DFT results

- Ga3AlN3As in P3m1, +2.4% shear strain between [1-100] and [11-20]: GGA-PBEsol lowest q = 0 optical phonon frequency ν_opt (minus sign if imaginary) 48.80 cm-1